Q: What does r²SCAN give for La$_8$Ag (I4/mmm, tetragonal)?
A: The absorption cross section per unit volume of a small sphere in water from 400 to 700 nm is 14 μm²/μm³ and the absorption cross section per unit volume of a small sphere in water from 700 to 1350 nm is 2.8 μm²/μm³.

Task: estimate the r²SCAN result for Ag$_3$Au$_2$Bi$_2$ (C2/m, monoclinic).
Answer: density of states at the Fermi energy including spin-orbit interaction 0.31 per eV per atom

Task: estimate the r²SCAN result for Ir$_4$Zn$_3$Si (116) (I4/mmm, tetragonal).
Answer: surface energy σ 2.1 J/m²

Task: estimate the r2SCAN with HSE06 band edges result for Mo on Zn's site in ZnMo2O7 (P21).
Answer: ZPL (h⁺ capture at q = +1) 2.63 eV, Franck–Condon shift for hole capture at charge +1 0.85 eV, average vibrational quantum for hole capture by a center of charge +1 66 meV, classical activation barrier to radiationless hole capture at a centre of charge +1 0.93 eV, photoluminescence peak energy for radiative recombination of a valence-band hole with the defect in charge state +1 1.78 eV and emission bandwidth at room temperature for hole capture by a center of charge +1 0.60 eV

Task: estimate the r2SCAN+rVV10 result for an AlInP$_2$(112) (P$\bar{4}$m2) [zincblende (110)]/CuBSe$_2$(101) (I$\bar{4}$2d) junction.
Answer: work of separation 1.11 J/m², shortest interatomic distance across the interface 2.15 angstrom and interface dipole Δ 0.03 eV

Task: estimate the r2SCAN+rVV10 result for Fr$_2$NpS$_3$ (C2/c, monoclinic).
Answer: electric field gradient (EFG) V$_{zz}$ at francium nuclei 12.4 ×10²¹ V/m² and francium electric field gradient (EFG) asymmetry parameter 0.79

Task: estimate the r²SCAN result for Ti$_6$Rh$_7$Al$_{16}$ (Fm$\bar{3}$m, cubic).
Answer: mean Ti Bader volume 12.5 Å3, mean Rh Bader volume 32.7 Å3 and mean Al Bader volume 8.3 Å3

Task: estimate the r2SCAN + spin-orbit coupling result for As2TeSe2 (R3m) (remark: The undoped crystal's own electrons and holes change the coefficient by 10 μV/K or more up to 10¹⁸ per cm³ at 600 K and up to 10¹⁹ at 900 K, and the second set's often at heavier doping and lower temperature too. Those values, of which some even have their sign reversed, hang on the gap, and on giving electrons and holes the same relaxation time. r2SCAN usually makes a gap too narrow. HSE06 gives these bands a gap of 0.69 eV).
Answer: 300 K conductivity-to-relaxation-time ratio (undoped) 0.00015 ×10¹⁸ per Ω m s, 600 K conductivity-to-relaxation-time ratio (undoped) 0.071 ×10¹⁸ per Ω m s and 900 K conductivity-to-relaxation-time ratio (undoped) 0.76 ×10¹⁸ per Ω m s